Computed values

PBEsol gives TiIr3 (P63/mmc) a unit cell volume of 113.0 Å³ and a number of atoms in the cell of 8.
rVV10 gives monoclinic C8H7NO2 (P2_1, monoclinic) a unit cell volume (36 atoms) of 342.0 Å³.
r2SCAN predicts that hexagonal ZnRu (P-6m2, hexagonal) has a unit-cell volume of 27.54 Å³, a number of atoms in the cell of 2 and a volume per atom of 13.77 Å³.
HSE06 predicts that rhombohedral Ga2InB2Sb5 (R3m, rhombohedral) has a unit-cell volume (hexagonal axes) of 763.1 Å³ and a number of atoms in the cell of 30.
r2SCAN gives cubic SnIr7 (Fm-3m, cubic) a unit cell volume (Z = 4) of 475.4 Å³ and a volume per atom of 14.86 Å³.
r2SCAN gives orthorhombic Fe2KS3 (Cmcm, orthorhombic) a unit-cell volume of 552.2 Å³ and a number of atoms in the cell of 24.
PBEsol predicts that RbK7O4 (Imm2) has a unit cell volume of 622.2 Å³ and a number of atoms in the cell of 24.
PBEsol gives orthorhombic TiCu2MgTe4 (Amm2, orthorhombic) a cell volume of 448.6 Å³ and a number of formula units Z of 2.
r2SCAN gives orthorhombic Tm2GeO5 (Pnma, orthorhombic) a unit cell volume (Z = 4) of 398.7 Å³ and a volume per atom of 12.46 Å³.
r²SCAN+rVV10 gives triclinic RbPBr3 (P-1, triclinic) a conventional cell volume of 335.4 Å³ and a number of formula units Z of 2.
HSE06 predicts that orthorhombic Cu3La2Si (Pmm2, orthorhombic) has a conventional cell volume (Z = 1) of 130.0 Å³.
SevenNet-l3i5 (machine-learned potential) predicts that TiNbO4 (I41md) has a unit cell volume (24 atoms) of 276.7 Å³.